First-principles data

Mn3Pd4Ag (Pmmm) by DFT-r2SCAN -> elastic modulus c11 194 GPa, elastic modulus c12 128 GPa, elastic modulus c13 127 GPa, elastic modulus c22 199 GPa, elastic modulus c23 87.3 GPa, elastic modulus c33 200 GPa
FePd7Cu4 (P-3m1) by DFT-r2SCAN -> electric field gradient Vzz at Fe -2.22 ×10²¹ V/m², electric field gradient asymmetry η at the iron nucleus 0.00